r²SCAN+rVV10 predicts that C4H9NO3 [P2_12_12_1, No. 19] has a theoretical band-gap energy of 5.6 eV.
DFT (PBEsol) predicts that Cl6In2NaSc [R3, No. 146] has a theoretical band-gap energy of 2.8 eV.